Calculated properties

r2SCAN+U gives FrNiPdF5 (Imma) a V$_{zz}$(Fr) of 17.4 ×10²¹ V/m², a francium electric field gradient (EFG) asymmetry parameter of 0.15, a V$_{zz}$(Ni) of -1.74 ×10²¹ V/m², a nickel electric field gradient (EFG) asymmetry parameter of 0.34, a Ni quadrupolar coupling magnitude of 6.81 MHz and a highest Ni NQR frequency of 3.47 MHz. r2SCAN+rVV10 predicts that Ba2ThMg2Bi4 (C2/m) has a shear modulus μ of 23.1 GPa, an elastic modulus of 57.9 GPa, a Poisson coefficient of 0.26, a density of 7.33 g/cm^3, a hydrostatic bulk modulus of 39.3 GPa and an A^U of 0.19. r2SCAN+rVV10 predicts that triclinic C$_{20}$H$_{22}$Cl$_2$CuN$_2$O$_2$ (P$\bar{1}$) has a mean atoms-in-molecules (AIM) charge on N of -1.25 e, a mean atoms-in-molecules (AIM) charge on H of 0.04 e, a mean atoms-in-molecules (AIM) charge on Cu of 1.14 e, a mean atoms-in-molecules (AIM) charge on C of 0.17 e, a mean atoms-in-molecules (AIM) charge on O of -1.21 e and a mean atoms-in-molecules (AIM) charge on Cl of -0.29 e. DFT (r2SCAN) gives Ag2HgSiS4 (I-42m) a convex hull distance ΔE$_{hull}$ of 10 meV per atom, an energy of cohesion of 3.25 eV per atom, a density of 5.30 g/cm^3 and a formation energy with SOC of -0.416 eV per atom. HSE06+SOC gives holes in Bi4Te5S (Cm) an absolute Seebeck coefficient S(T = 900 K) at doping level N = 1e+18 cm⁻³ of -10 uV/K, an absolute Seebeck coefficient S(T = 900 K) at doping level N = 1e+19 cm⁻³ of 10 uV/K, an absolute Seebeck coefficient S(T = 900 K) at doping level N = 1e+20 cm⁻³ of 143 uV/K and an absolute Seebeck coefficient S(T = 900 K) at doping level N = 1e+21 cm⁻³ of 88 uV/K. r2SCAN+rVV10 gives triclinic PdC$_{10}$N$_2$H$_8$Br$_2$Cl$_2$ (P$\bar{1}$) a stiffness coefficient c$_{45}$ of -7.4 GPa, a stiffness coefficient c$_{46}$ of -4.5 GPa and a stiffness coefficient c$_{56}$ of 4.4 GPa. hybrid DFT (HSE06) gives triclinic C$_8$H$_{10}$N$_4$O$_2$ (P$\bar{1}$) a theoretical VBM–CBM gap of 2.5 eV. DFT (r2SCAN) predicts that Mn4CuAlC2 (P-6m2) has a V$_{zz}$(Cu) of -5.24 ×10²¹ V/m², a copper electric field gradient (EFG) asymmetry parameter of 0.00, a Cu quadrupolar coupling magnitude of 27.9 MHz, a highest Cu NQR frequency of 13.9 MHz, a V$_{zz}$(Al) of -2.55 ×10²¹ V/m² and an aluminum electric field gradient (EFG) asymmetry parameter of 0.00. r2SCAN+rVV10 shifted to the HSE06 gap predicts that tetragonal CuNaK$_4$O$_2$Se (P4/mmm) has a theoretical absorption threshold measured from the band-gap energy of 0.60 eV, a direct absorption onset at α = 10 μm⁻¹ of 4.02 eV, a linear absorption coefficient (direct transitions, 589 nm) of 0.00 per μm and an ideal PCE at 0.5 μm absorber thickness (direct transitions only) of 3.1 %. DFT (r2SCAN) gives orthorhombic W$_3$V$_{13}$ (Amm2) a DOS(E$_F$) of 1.41 per eV per atom. HISS predicts that monoclinic CrV$_3$Zr$_4$Ge$_4$ (C2/m) has a N(E) within ~0.4 eV of E$_F$ of 0.298 states/eV per atom. DFT (r2SCAN) predicts that monoclinic Al$_8$Rh$_2$Si (C2/m) has a mean Bader atomic volume of rhodium of 33.1 Å3 and a mean Bader atomic volume of silicon of 25.7 Å3.